{"compound": "Th3P4", "space_group": "I-43d", "system": "carriers: holes", "method": "a thermal average over PBEsol's bands (fitted to HSE06's, with spin-orbit coupling)", "HSE06 hole conductivity mass m*_cond [m_e]": 0.562}